DFT (r2SCAN) predicts that RbZr2(PO4)3 (R-3c) has a highest polar LO phonon frequency of 1217 cm-1.
DFT (r2SCAN) predicts that orthorhombic NiGeS (No. 29) has a highest polar LO phonon frequency of 381 cm-1.
DFT (r2SCAN) gives BaZn(SeO3)2 (P21/c) a highest polar LO phonon frequency of 864 cm-1.
DFT (r2SCAN) predicts that orthorhombic SnSrO3 (No. 74) has a highest polar LO phonon frequency of 748 cm-1.